First-principles data

[PBE] Σ5(310) grain boundary in nickel with segregated bismuth: boundary energy = -0.008 J/m², segregation energy = -1.57 eV per solute, embrittling potency = 1.73 eV per solute, segregation energy of the least bound solute = -1.57 eV